Simulation summary

MnPt6Zn5 (space group Cmmm) by r2SCAN → net moment per formula unit 0.00 μB
Co<sub>4</sub>NiPd<sub>2</sub> (space group R3m) by LDA (remark: another spin order may be lower) → net moment per formula unit 7.98 μB
BCaLiN<sub>2</sub> (space group P4/nmm) by r²SCAN+rVV10 → net moment per formula unit 0.00 μB
AcO<sub>4</sub>Pa (space group C2/c) by r2SCAN → net moment per formula unit 0.00 μB
orthorhombic O<sub>4</sub>Pb<sub>3</sub> (space group Pbam) by r²SCAN+rVV10 → net moment per formula unit 0.00 μB
Ca2AgN (space group Cmcm) by PBEsol → net moment per formula unit 0.00 μB
Br<sub>4</sub>Ti (space group P2<sub>1</sub>/c) by r²SCAN+rVV10 → net moment per formula unit 0.00 μB
D03 LaMg<sub>3</sub> by r²SCAN+rVV10 → net moment per formula unit 0.00 μB
Be<sub>2</sub>N<sub>2</sub>Zn (space group I4/mmm) by r2SCAN → net moment per formula unit 0.00 μB
CsN<sub>8</sub>Sc<sub>4</sub>YZr<sub>2</sub> (space group R-3m) by PBEsol → net moment per formula unit 0.00 μB
Cl<sub>6</sub>MgMnRb (space group C2) by MS1 → net moment per formula unit 4.00 μB
MnS<sub>2</sub> (space group R-3m) by r2SCAN (remark: other calculations of this phase find no net moment) → net moment per formula unit 2.99 μB
AuCd<sub>2</sub>InTe<sub>4</sub> (space group I-42m) by r²SCAN+rVV10 → net moment per formula unit 0.00 μB
V5Cr3 (space group P4/mmm) by r2SCAN → net moment per formula unit 1.17 μB
BaMnS<sub>5</sub>Sc<sub>2</sub> (space group Cmc2<sub>1</sub>) by r2SCAN → net moment per formula unit 0.00 μB
Li<sub>6</sub>Sr<sub>5</sub> (space group Cmmm) by r2SCAN → net moment per formula unit 0.00 μB